Computed values

[r²SCAN] ordered Hf₀.₂₅Zr₀.₇₅O₂ (I-42m, no. 121) (remark: signs depend on the cell's orientation): piezoelectric stress coefficient (e14) = 0.84 C/m², piezoelectric stress coefficient (e36) = 0.19 C/m²
[r²SCAN] Nb₁₂Mn₃Ru (Pm-3m, no. 221), (321) facet: surface energy = 2.49 J/m2
[r²SCAN] Li₄AgGe (Cmcm, no. 63): states at the Fermi level = 0.30 per eV per atom
[r²SCAN] La2ScAlO6 (P21/c): field gradient Vzz (La) = -11.1 ×10²¹ V/m², field gradient's asymmetry (La) = 0.16, quadrupole coupling size (La) = 55.3 MHz, highest NQR line (La) = 11.8 MHz, field gradient Vzz (Sc) = -0.61 ×10²¹ V/m², field gradient's asymmetry (Sc) = 0.40
[r²SCAN] Hf₂ON₂ (P1, no. 1): electrons per atom (filled shells, Hf 5d) = 1.9, band centre from the valence band top (filled shells, Hf 5d) = -3.38 eV, electrons per atom (filled shells, O 2p) = 5.0, band centre from the valence band top (filled shells, O 2p) = -4.14 eV, electrons per atom (filled shells, N 2p) = 4.2, band centre from the valence band top (filled shells, N 2p) = -2.24 eV
[r²SCAN+rVV10] Na₂LiGaBr₄ (Imma, no. 74): field gradient Vzz (Li) = -0.016 ×10²¹ V/m², field gradient's asymmetry (Li) = 0.64, quadrupole coupling size (Li) = 0.015 MHz, highest NQR line (Li) = 0.008 MHz, field gradient Vzz (Ga) = 0.34 ×10²¹ V/m², field gradient's asymmetry (Ga) = 0.27
[r²SCAN] Co₂Rh₅Pt₅ (C2/m, no. 12): mean Bader charge (Co) = 0.66 e, mean Bader charge (Rh) = 0.08 e, mean Bader charge (Pt) = -0.34 e
[r²SCAN] Cu4Te5O12Cl4 (P4/n): net magnetic moment = 0.00 μB/atom
[r²SCAN] Nb4WIr5 (P4/mmm): nearest neighbours (W–Ir) = 2.74 Å, nearest neighbours (Nb–Ir) = 2.79 Å
[r²SCAN+U] Rb3Ag2NiF9 (P-3m1): log moment slope with log volume = 0.19, hydrostatic bulk modulus = 72.0 GPa
[r²SCAN+rVV10] TlPa₂Cl₈ (P-1, no. 2): calculated band gap with spin-orbit coupling = 0.00 eV
[r²SCAN] Fe₂CdSi (P4/mmm, no. 123) (remark: doubtful: it relaxed to a cell whose proportions differ from the given one's by over 8%): elastic constant C12 = 98.10 GPa, elastic constant C13 = 95.25 GPa, elastic constant C33 = 131.1 GPa, elastic constant C44 = 79.17 GPa, largest spin moment on one atom = 2.329 μB, Poisson's ratio (Hill average) = 0.333
[r²SCAN] Mo3Mn (P4/mmm), (210) surface: surface energy = 2.89 J/m2
[r²SCAN] YAl₇N₈ (Cm, no. 8): static dielectric constant = 9.3
[HSE06] ordered AlP₀.₂₅As₀.₂₅Sb₀.₅ (Cm, no. 8): shortest distance from As to its first shell of neighbours = 2.448 Å, longest distance from As to its first shell of neighbours = 2.489 Å
[r²SCAN+rVV10] Cs₂TlHCl₆ (I4mm, no. 107): mean Bader charge (Cs) = 0.88 e, mean Bader charge (Tl) = 1.33 e, mean Bader charge (H) = 0.37 e, mean Bader charge (Cl) = -0.58 e
[PBEsol] CaCrO4 (I41/amd): shear modulus (Hill average) = 29.47 GPa, Young's modulus (Hill average) = 78.48 GPa, elastic constant C11 = 143.8 GPa, elastic constant C12 = 23.12 GPa, elastic constant C13 = 47.63 GPa, elastic constant C33 = 187.8 GPa
[r²SCAN] Ta₂BS (P6₃/mmc, no. 194): quadrupole coupling size (B) = 0.275 MHz, highest NQR line (B) = 0.137 MHz, field gradient Vzz (S) = 2.40 ×10²¹ V/m², field gradient's asymmetry (S) = 0.00, quadrupole coupling size (S) = 4.02 MHz, highest NQR line (S) = 2.01 MHz
[r²SCAN+rVV10] Ag₆TiCl₁₂ (R-3, no. 148): states at the Fermi level = 0.48 per eV per atom
[r²SCAN] Na3Ce2InS6 (C2/m): electron density of states mass = 1.4 m_e, effective density of conduction states at 300 K = 4.2e+19 per cm³, distance to the next conduction band of its spin = 0.67 eV, hole density of states mass = 37 m_e, effective density of valence states at 300 K = 5.7e+21 per cm³, distance to the next valence band of its spin = 2.07 eV
[r²SCAN] CaIn₂F₆ (C2/c, no. 15): bulk over shear modulus = 2.57, longitudinal sound speed = 4.64 km/s, transverse sound speed = 2.35 km/s, mean sound speed = 2.63 km/s, Debye temperature = 323 K, minimum lattice thermal conductivity = 0.88 W/(m K)
[r²SCAN] SrIrSn₃ (I4mm, no. 107): states at Fermi level with spin-orbit coupling = 0.35 per eV per atom
[r²SCAN] Ca₃PdPt₆B₂ (R-3m, no. 166): mean interband ε2 from 800 to 2500 nm = 43
[optB86b-vdW] InSiSe₃ (P-31m, no. 162): barrier to sliding = 1.48 meV/Å², barrier to sliding, at the harder gap if there are two = 1.48 meV/Å²
[r²SCAN+rVV10] monoclinic zirconia(11-1)/tantalum oxynitride (11-1) junction: work of separation = 2.83 J/m², shortest distance across = 2.01 Å, interface dipole = -0.439 eV
[r²SCAN] Nb₆PtCu (Pm-3, no. 200): interband ε2 (3 eV) = 17, interband ε2 (5 eV) = 10
[r²SCAN] Ca₂FeAlPO₃ (P4/nmm, no. 129), neutral missing P atom (V_P), P-rich: unrelaxed formation energy = 3.74 eV, change of net moment = 0.1 μB
[r²SCAN+U] Nd₃FeO₆ (Cmc2₁, no. 36): mean spins with what they induce (Fe) = 5 μB
[SevenNet-l3i5 (machine-learned potential)] Ni₄Ag₅ (I4/mmm, no. 139): volume = 15.1 Å³/atom
[r²SCAN] H₄SnNCl₃ (R3, no. 146), at 3 GPa: calculated band gap = 1.09 eV
[HSE06] C₁₆H₁₂CdN₂O₈ (P2/c, no. 13): calculated band gap = 3.95 eV
[rev-vdW-DF2] BiSeCl (bismuth selenochloride) (P2₁/m, no. 11): median energy of the optical transitions = 3.870 eV